We ran DFT-r2SCAN on La$_{2}$AsO$_{2}$ in Cmce and found that its cell volume V (Z = 8) is 899.2 Å³ and its volume per atom is 22.48 Å³.

When CaPdAl$_{6}$ in P4/mmm is calculated with MS-PBEl, the cell volume V (Z = 1) is 156.9 Å³.

We ran BLYP on copper mercury tin telluride (Cu₂HgSnTe₄) in No. 42 and found that its cell volume V is 1066 Å³ and its number of formula units Z is 4.

We ran r2SCAN+U on TlMn$_{3}$O$_{8}$ in C2/m and found that its cell volume V is 334.3 Å³ and its number of formula units Z is 2.

We ran DFT-PBEsol on BaCaW$_{2}$O$_{8}$ in I$\bar{4}$ and found that its cell volume V is 351.8 Å³, its number of formula units Z is 2 and its volume per atom is 14.66 Å³.

We ran DFT-r2SCAN on Mg$_{4}$Ag$_{2}$Au$_{4}$InHg in P2/m and found that its cell volume V is 219.6 Å³ and its number of atoms in the cell is 12.

We ran DFT-r2SCAN on MoCoGe in F-43m and found that its cell volume V (Z = 4) is 175.6 Å³.

We ran DFT-r2SCAN on Ag$_{4}$RuO$_{5}$ in P$\bar{1}$ and found that its cell volume V (Z = 2) is 275.6 Å³.

When AgHg$_{2}$InTe$_{4}$ in I$\bar{4}$2m is calculated with DFT-r2SCAN, the cell volume V (Z = 2) is 556.6 Å³.

We ran DFT-r2SCAN on Fe$_{2}$Co$_{3}$Pd$_{5}$ in P4/mmm and found that its cell volume V is 132.0 Å³ and its number of formula units Z is 1.

When VFe in Cmmm is calculated with DFT-r2SCAN, the cell volume V is 48.68 Å³, the number of formula units Z is 2 and the volume per atom is 12.17 Å³.

We ran vdW-DF3-opt2 on beta-LiAsSe$_{2}$ and found that its cell volume V (Z = 4) is 343.2 Å³ and its volume per atom is 21.45 Å³.

When antifluorite rubidium sulphide in Fm$\bar{3}$m is calculated with DFT-HSE06, the cell volume V is 471.5 Å³ and the number of formula units Z is 4.

We ran MACE-MPA-0 (machine-learned potential) on ZnYSn2 in P4/mmm and found that its cell volume V (4 atoms) is 93.61 Å³.

When In$_{2}$CdS$_{4}$ in Fd$\bar{3}$m is calculated with SevenNet-0 (machine-learned potential), the cell volume V (Z = 8) is 1340 Å³ and the volume per atom is 23.94 Å³.

When In$_{2}$Ga$_{3}$AsP$_{4}$ in R3m is calculated with DFT-PBEsol, the cell volume V (hexagonal axes) is 680.5 Å³, the number of atoms in the cell is 30 and the volume per atom is 22.68 Å³.

We ran MACE-MPA-0 (machine-learned potential) on TiSnAs$_{2}$Se$_{2}$ in Imm2 and found that its cell volume V is 274.1 Å³, its number of formula units Z is 2 and its volume per atom is 22.84 Å³.

We ran rigid-ion Morse (force field) on rutile SnO2 in P42/mnm and found that its cell volume V (6 atoms) is 71.80 Å³ and its volume per atom is 11.97 Å³.

We ran DFT-r2SCAN on TiFePt$_{2}$ in P4/mmm and found that its cell volume V (4 atoms) is 57.44 Å³ and its volume per atom is 14.36 Å³.

When MnCoFe2 in C2/m is calculated with DFT-PBEsol (remark: doubtful), the cell volume V is 82.39 Å³, the number of atoms in the cell is 8 and the volume per atom is 10.30 Å³.

When NaCl-type barium sulphide is calculated with DFT-PBE, the cell volume V (Z = 4) is 266.9 Å³.

We ran MACE-MPA-0 (machine-learned potential) on MoMn2Al in Fm-3m and found that its cell volume V is 206.4 Å³ and its number of formula units Z is 4.

When CaCdSn$_{4}$Cu$_{2}$O$_{8}$ in I4mm is calculated with PBE+D3(BJ), the cell volume V is 474.3 Å³, the number of atoms in the cell is 32 and the volume per atom is 14.82 Å³.

When CsYbS$_{2}$ in P6$_{3}$/mmc is calculated with MS2, the cell volume V is 221.0 Å³ and the number of formula units Z is 2.